Simulation summary

Formula  Symmetry  Functional  Remark  Net magnetic moment per formula unit [μB]
RaB2S4  I422  r2SCAN+rVV10  -  0.00
NiGa8Sn7F40  P1  r²SCAN  the magnetic order is undecided  2.00